Compound & Space group & Method & Result \\
\hline
KCuTeSe3 & #11 & r2SCAN+rVV10 & cell volume 318.8 Å³; number of formula units Z 2 \\
YNi4In3O14 & #166 & r2SCAN+U & volume of the unit cell (hexagonal axes) 674.5 Å³; number of atoms in the cell 66 \\
WAl5 & #182 & PBEsol & unit cell volume (Z = 2) 181.8 Å³ \\
BeMgO2 & I-42d & PET-OMat-S (machine-learned potential) & conventional cell volume 148.9 Å³; number of atoms in the cell 16; volume per atom 9.306 Å³ \\
Ce2S3O & #224 & r²SCAN & unit-cell volume (12 atoms) 253.8 Å³ \\
CsRbK2(O2)2 & #164 & r²SCAN & cell volume 165.0 Å³; number of formula units Z 1 \\
Nb2Rh2B3 & Cm & r²SCAN & unit cell volume (Z = 4) 318.1 Å³; volume per atom 11.36 Å³ \\
Ca3NSb & #221 & LDA & unit cell volume 107.3 Å³; number of formula units Z 1; volume per atom 21.46 Å³ \\
SrPdF6 & R-3 & r²SCAN & unit-cell volume (hexagonal axes) 303.8 Å³; number of atoms in the cell 24; volume per atom 12.66 Å³ \\
NiPt & #221 & PBEsol & cell volume V 25.54 Å³; number of atoms in the cell 2 \\
Na2ThSb2 & #164 & r²SCAN & unit cell volume (Z = 1) 158.7 Å³ \\
BaAu2O2 & #141 & PBEsol & conventional cell volume 372.3 Å³; number of atoms in the cell 20; volume per atom 18.62 Å³ \\